Computed values

[HSE06+SOC] K2NaInAs2 in Ibam, electrons: Seebeck coefficient at 300 K and a carrier concentration of 1e+18 cm⁻³ = -252 uV/K, Seebeck coefficient at 300 K and a carrier concentration of 1e+19 cm⁻³ = -93 uV/K, Seebeck coefficient at 300 K and a carrier concentration of 1e+20 cm⁻³ = -28 uV/K
[r2SCAN+rVV10] magnesium tantalum nitride (Mg₂TaN₂) in P6₃/mmc, No. 194: E_form = -1.0 eV/atom
[r2SCAN with HSE06 band edges] Mg2Ge3O8 in C2/m, Li on Mg's site (remark: further charges may be stable): FWHM at 300 K of the luminescence from electron capture by a centre of charge 0 = 0.74 eV
[r2SCAN+rVV10] NbSeS in P6̄m2, No. 187: net magnetic moment μ = 0.3 Bohr magnetons per atom
[r2SCAN] tantalum tungsten silicide (TaWSi₄) in P4/mmm, No. 123, (110)-oriented surface, 9.1 Å thick: mean nearest-neighbor separation = 2.573 Å, film thickness measured between the outermost atomic centers = 6.980 Å, minimum nearest-neighbour distance = 2.492 Å
[HSE06] NaLi2MnO4 in Pmn21: calculated E_gap = 3.6 eV
[PBEsol] Ni3Te2Se4 in C2/m: electronic density of states near the Fermi level (within about 0.2 eV) = 0.545 states/eV per atom, G_H = 42.83 GPa, E_VRH = 112.2 GPa, ν_VRH = 0.309, polycrystalline longitudinal elastic wave velocity v_l = 4.574 km s⁻¹, polycrystalline transverse sound velocity = 2.402 km s⁻¹
[r2SCAN] niobium nickel germanide (Nb₅NiGe₃) in P6₃/mcm, No. 193, (101̄0)-oriented surface: surface energy γ = 1.9 J m⁻²
[r2SCAN+U+rVV10] thallium indium vanadium bromide (Tl₂InVBr₆) in P1̄, No. 2: V_zz at the Tl nucleus = 3.28 ×10²¹ V/m², Tl quadrupolar asymmetry parameter η_Q = 0.29, V_zz at the In nucleus = 3.27 ×10²¹ V/m², In quadrupolar asymmetry parameter η_Q = 0.10, size of the In NMR quadrupolar coupling C_Q = 61.0 MHz, highest In NQR frequency = 10.2 MHz
[r2SCAN+rVV10 with HSE06 band edges] α-PtO₂ in P6₃mc, No. 186, S replacing O (SO), 2b position, fractional coordinates 1/3, 2/3, 0.39, at the chemical potentials of the compound's decomposition products: formation energy at the VBM for charge state 0 = 3.42 eV
[HSE06] hafnium tungsten nitride (HfW₂N) in Cmmm, No. 65: lowest zone-center optical phonon frequency (negative if imaginary) = 99.73 cm^-1
[r2SCAN and r2SCAN+rVV10] Sr2Bi2O2Te3 in C2/m: static dielectric constant = 39
[PET-OMat-S (machine-learned potential)] CuCoSnTe4 in Imma: E_form = -0.1 eV/atom
[r2SCAN and r2SCAN+rVV10] barium silver hafnium sulfide (BaAg₂HfS₄) in I222, No. 23: static dielectric constant = 12
[r2SCAN+rVV10] Y₈SiTe₃Se₃ in R3̄m, No. 166, neutral Te vacancy (VTe), tellurium chemical potential at its upper limit: ΔE_f = 4.0 eV
[r2SCAN+SOC] ordered BaAgAs₀.₅P₀.₅ in P6̄m2, No. 187 (remark: The undoped crystal's own electrons and holes change the coefficient by 10 μV/K or more up to 10¹⁸ per cm³ at 600 K and up to 10¹⁹ at 900 K, and the second set's often at heavier doping and lower temperature too. Those values hang on the gap, and on giving electrons and holes the same relaxation time. r2SCAN usually makes a gap too narrow. HSE06 gives these bands a gap of 0.74 eV): a-axis Seebeck coefficient α_a (undoped, T = 300 K) = 370 uV/K, a-axis Seebeck coefficient α_a (undoped, T = 600 K) = 177 uV/K, a-axis Seebeck coefficient α_a (undoped, T = 900 K) = 116 uV/K
[r2SCAN] HfRu3B in Pm-3m: L* = 72, a* = 2, CIELAB b* = -8, metric chroma C*_ab = 8
[HSE06+SOC] Ag₂SeF₆ in C2/m, No. 12, n-type carriers: Seebeck coefficient at 300 K and a carrier concentration of 1e+18 cm⁻³ = -554 uV/K, Seebeck coefficient at 300 K and a carrier concentration of 1e+19 cm⁻³ = -359 uV/K, Seebeck coefficient at 300 K and a carrier concentration of 1e+20 cm⁻³ = -191 uV/K, Seebeck coefficient at 300 K and a carrier concentration of 1e+21 cm⁻³ = -92 uV/K
[PBEsol] ordered Mg₀.₂₅Cd₀.₇₅S₀.₅Te₀.₅ in Cm, No. 8 (remark: without LO-TO splitting): highest phonon wavenumber at q = 0 (without LO–TO splitting) = 330 cm^-1
[HSE12s] Ti-Cu-In compound Ti₂CuIn in P4/mmm, No. 123: lowest zone-center optical phonon frequency (negative if imaginary) = 123.4 cm^-1
[HSE06+SOC] monoclinic Cu₂GeS₃, positive charge carriers (holes): Seebeck coefficient at 600 K and a carrier concentration of 1e+18 cm⁻³ = 649 uV/K, Seebeck coefficient at 600 K and a carrier concentration of 1e+19 cm⁻³ = 452 uV/K, Seebeck coefficient at 600 K and a carrier concentration of 1e+20 cm⁻³ = 263 uV/K, Seebeck coefficient at 600 K and a carrier concentration of 1e+21 cm⁻³ = 112 uV/K
[MACE-MPA-0 (machine-learned potential)] LiSbAs₂ in I4̄2d, No. 122: G_H = 6.02 GPa, E_VRH = 17.12 GPa, elastic stiffness coefficient c11 = 39.91 GPa, elastic stiffness coefficient c12 = 33.83 GPa, elastic stiffness coefficient c13 = 33.10 GPa, elastic stiffness coefficient c33 = 55.90 GPa
[r2SCAN] Ti-W compound Ti₄W₅ in P3̄m1, No. 164, (101̄0)-plane biaxial strain: -2%: mean atomic volume = 16 Å³/atom
[r2SCAN+rVV10] Mo3SbSe5 in Cm: G = 28 GPa, Young's modulus E = 73 GPa